r2SCAN+rVV10 gives Ca2TeSe (P63/mmc) a cell volume of 231.0 Å³ and a number of formula units Z of 2. SevenNet-l3i5+D3(BJ) (machine-learned potential) gives C18Br6 (Fdd2) a cell volume (Z = 8) of 3881 Å³. HISS predicts that KNaCu2Se2 (P-3m1) has a cell volume of 133.4 Å³ and a number of formula units Z of 1. PET-OMat-S (machine-learned potential) gives MgKSb (P4/nmm, No. 129) a cell volume (Z = 2) of 195.7 Å³ and a volume per atom of 32.62 Å³. r2SCAN+rVV10 gives InTeS (P2_1, No. 4) a cell volume (12 atoms) of 373.9 Å³. PBE gives RuIr (P4/mmm) a cell volume (Z = 1) of 28.27 Å³. r2SCAN predicts that ZnSi2C4 (R-3m, No. 166) has a cell volume (hexagonal axes, Z = 3) of 417.9 Å³. r2SCAN+rVV10 gives ZnBaCl4 (Pnna, No. 52) a cell volume of 670.3 Å³ and a number of atoms in the cell of 24.